Simulation summary

Crystal; Space group; Case; Functional; Remark; Result; observed
rhombohedral Sb; R-3m; -1% biaxial strain in the (0001) plane; DFT-PBEsol; doubtful; "unscreened plasma energy averaged over polarisation directions 2.300 eV; in-plane Drude plasma frequency 2.456 eV; mean ρ_0 × λ over crystal directions 80.82 10⁻¹⁶ Ω m²; ab-plane ρ × λ 74.02 10⁻¹⁶ Ω m²; c-axis resistivity–mean free path product 99.05 10⁻¹⁶ Ω m²"; -
(001) orthorhombic RhCo2 surface; Immm; film thickness 7.7 Å; DFT-PBEsol; doubtful; "electronic DOS in a window of about ±0.2 eV centered on the Fermi energy 1.338 states/eV per atom; electron spin polarization in an energy window around E_F -38.12 %"; -
NiMnPo2O6; R3; -; r2SCAN+U; -; E_f -1.32 eV per atom; -
orthorhombic PbI2; Pnma; -; r2SCAN, of the electrons alone; -; "birefringence 0.042; index of refraction 2.512"; PbI2 (P-3m1): refractive index 2.7